Pb$_3$Ga$_{10}$GeO$_{20}$ (C2/m)
functional: r2SCAN
magnetic moment: 0.00 μB/formula unit

Ni2Cu3 (R-3m)
functional: TM
total magnetic moment per formula unit: 0.44 μB

MgTi$_2$O$_4$ (P4$_1$)
functional: r2SCAN+U
magnetic moment per formula unit: 0.00 μB

CaCuCrF6 (P-31c)
functional: r2SCAN
remark: another spin order may be lower
magnetic moment per formula unit: 3.00 μB

RbV$_3$NbO$_9$ (Pmn2$_1$)
functional: PBE+U
remark: another spin order may be lower
net magnetic moment: 3.00 μB per formula unit

V$_2$IBr$_3$ (C2/m)
functional: r2SCAN+U+rVV10
total spin moment: 0.00 μB per formula unit

Ba$_{16}$MnSc$_7$Mo$_8$O$_{48}$ (Fm$\bar{3}$m)
functional: r2SCAN+U
net moment: 12.0 μB/formula unit

Na$_2$MnSnP (P4/nmm)
functional: r2SCAN
total magnetic moment: 0.00 μB/formula unit

RaGa$_2$H (P3m1)
functional: r2SCAN+rVV10
net magnetic moment: 0.00 μB per formula unit

HgMn3S2Te2 (P3m1)
functional: PBEsol
remark: another spin order may be lower
total magnetic moment: 14.62 μB/formula unit

BeSc2Se4 (Fd-3m)
functional: r2SCAN
magnetic moment per formula unit: 0.00 μB

Cd$_2$Br$_3$ (P$\bar{3}$m1)
functional: r2SCAN+rVV10
net moment: 0.00 μB/formula unit

Hf$_7$RuO$_{16}$ (Fm$\bar{3}$m)
functional: r2SCAN0
magnetic moment per formula unit: 0.00 μB

SmMoO$_4$Cl (C2/m)
functional: HSE06
remark: 4f moments left out
magnetic moment: 0.00 μB per formula unit

potassium aluminium tetrafluoride (P$\bar{6}$2m)
functional: LDA
total spin moment per formula unit: 0.00 μB

RbMnAs (P4/nmm)
functional: PBE
magnetic moment: 0.00 μB per formula unit

Fe4Co (I4/mmm)
functional: r2SCAN
total spin moment per formula unit: 12.42 μB

VMo7S16 (P-6m2)
functional: r2SCAN+rVV10
net moment per formula unit: 0.00 μB

Sr$_6$P$_3$N (R$\bar{3}$)
functional: r2SCAN+rVV10
net moment: 0.00 μB per formula unit

Hf$_4$N (Cmce)
functional: r2SCAN+rVV10
magnetic moment per formula unit: 0.00 μB

LaAl$_3$Te$_6$ (P4/ncc)
functional: r2SCAN+rVV10
total spin moment: 0.00 μB per formula unit

ReOsAlSi$_2$ (I4mm)
functional: r2SCAN
net magnetic moment: 0.00 μB per formula unit

MnCo$_3$Si$_4$ (R3)
functional: r2SCAN
magnetic moment: 2.01 μB per formula unit

BaScO$_3$ (Pm$\bar{3}$m)
functional: r2SCAN
magnetic moment per formula unit: 1.0 μB